First-principles data

Calculations on electrons in Ba5Bi2O2 [P4/mmm] with HSE06 with spin–orbit coupling yield a maximum S²σ/τ at room temperature of 2.6 ×10¹⁰ W/(m K² s), a maximum S²σ/τ at 600 K of 6.5 ×10¹⁰ W/(m K² s) and a maximum S²σ/τ at 900 K of 11 ×10¹⁰ W/(m K² s).
Calculations on conduction electrons in monoclinic Sr2LaSbO6 [P21/c, no. 14] with HSE06 with spin–orbit coupling yield a peak τ-scaled power factor σS²/τ at room temperature under the constraint abs(S) ≥ 100 μV K⁻¹ of 6.4 ×10¹⁰ W/(m K² s) and a peak τ-scaled power factor σS²/τ at 600 K under the constraint abs(S) ≥ 100 μV K⁻¹ of 29 ×10¹⁰ W/(m K² s).
With HSE06 with spin–orbit coupling, we obtain for valence-band holes in tetragonal CaB2C2 [I4/mcm, no. 140] a peak τ-scaled power factor σS²/τ at room temperature under the constraint abs(S) ≥ 100 μV K⁻¹ of 20 ×10¹⁰ W/(m K² s).
Calculations on conduction electrons in trigonal Sb2Te3 [P-3m1, no. 164] with r2SCAN with spin–orbit coupling (remark: The undoped crystal's own electrons and holes change the coefficient by 10 μV/K or more up to 10¹⁸ per cm³ at 300 K, up to 10¹⁹ at 600 K and up to 10²⁰ at 900 K, and the second set's often at heavier doping and lower temperature too. Those values hang on the gap, and on giving electrons and holes the same relaxation time. r2SCAN usually makes a gap too narrow. HSE06 gives these bands a gap of 0.16 eV) yield a maximum S²σ/τ at room temperature of 19 ×10¹⁰ W/(m K² s) and a maximum S²σ/τ at 600 K of 52 ×10¹⁰ W/(m K² s).